PdSnS [P213]; r2SCAN; conventional cell volume: 235.4 Å³; number of formula units Z: 4
TaNb4VN6 [P-6, no. 174]; LDA; unit cell volume (Z = 1): 128.5 Å³
ordered Ga0.625Al0.375P0.5As0.5 [Cm, no. 8]; PBEsol; unit cell volume: 686.5 Å³; number of atoms in the cell: 32; volume per atom: 21.45 Å³
C6H4Br2O2Se [Pc]; r²SCAN+D3(BJ)-ATM; cell volume V (Z = 2): 418.9 Å³
Sb2O(SO4)2 [P41212, no. 92]; r²SCAN+rVV10; volume of the unit cell (Z = 4): 729.0 Å³
zinc-blende ZnO; RPBE; cell volume V: 102.7 Å³; number of formula units Z: 4
Y2NO [R-3m, no. 166]; PBEsol; cell volume V (hexagonal axes, Z = 3): 166.3 Å³
ordered MoSSe0.5Te0.5 [P21/m, no. 11]; PBEsol; conventional cell volume: 252.2 Å³; number of atoms in the cell: 12
CdI2-type FeBr2 [P-3m1]; rVV10; unit cell volume (Z = 1): 75.09 Å³
CdVO3 [Pnma, no. 62]; r²SCAN+U; volume of the unit cell: 268.8 Å³; number of atoms in the cell: 20
TaNi2TeSe2 [P21/m, no. 11]; r²SCAN+rVV10; cell volume V: 252.4 Å³; number of formula units Z: 2
WMoS2Te2 [P-6m2]; rev-vdW-DF2; unit cell volume: 127.8 Å³; number of atoms in the cell: 6